First-principles data

| formula | space group | method | average electron effective mass [m_e] |
|---|---|---|---|
| CaMg2MnSe4 | I4/mmm | r2SCAN | 0.31 |
| RbKC₂O₂ | No. 63 | PBEsol | 0.64 |